First-principles data

- Nb2O5 (space group No. 59): GGA-PBEsol unit cell volume (14 atoms) 194.6 Å³, volume per atom 13.90 Å³
- Pb3Mg3Se2Te4 (space group No. 8): GGA-PBEsol unit cell volume 830.8 Å³, number of formula units Z 2
- Rb2SrGeO4 (space group No. 11): r²SCAN volume of the unit cell (Z = 2) 303.8 Å³
- GeSi5N8 (space group R-3m): PET-OMAD-S (machine-learned potential) unit cell volume (hexagonal axes) 360.0 Å³, number of formula units Z 3, volume per atom 8.571 Å³
- Sc2Pd3Zn (space group No. 164): r²SCAN cell volume V 197.8 Å³, number of formula units Z 2
- Mn3Ni9Ga3Al (space group No. 221): r²SCAN cell volume V 188.5 Å³, number of atoms in the cell 16, volume per atom 11.78 Å³
- CuPt-ordered InAlP2 (space group R3m): r²SCAN unit-cell volume (hexagonal axes) 275.7 Å³, number of formula units Z 3
- MnIr2 (space group No. 139): r²SCAN cell volume V (Z = 2) 82.86 Å³
- Na2CuTaS4 (space group No. 121): HSEsol conventional cell volume 377.6 Å³, number of atoms in the cell 16, volume per atom 23.60 Å³
- Ir4Ru5 (space group No. 139): GGA-PBEsol conventional cell volume 245.9 Å³, number of atoms in the cell 18
- Ga3AlAs4 (space group I-42m): GFN1-xTB (tight binding) unit cell volume (16 atoms) 374.6 Å³, volume per atom 23.41 Å³
- ScAsSe (space group No. 139): PET-OMat-S (machine-learned potential) cell volume (12 atoms) 239.3 Å³, volume per atom 19.94 Å³
- CdIn2SeS3 (space group No. 44): r²SCAN unit-cell volume 674.2 Å³, number of formula units Z 4, volume per atom 24.08 Å³
- Ba3PbCl4F4 (space group No. 99): r²SCAN unit cell volume (Z = 1) 271.7 Å³
- NaSrP (space group No. 166): GGA-PBEsol unit cell volume (hexagonal axes) 525.8 Å³, number of formula units Z 6
- MgZrNi4 (space group F-43m): GGA-PBEsol unit-cell volume (24 atoms) 310.9 Å³, volume per atom 12.96 Å³